| Crystal | Space group | Theory | ⟨ε2^inter⟩ (800–2500 nm) |
|---|---|---|---|
| Ga2PdHf2 | P4/mbm, tetragonal | r2SCAN meta-GGA | 23 |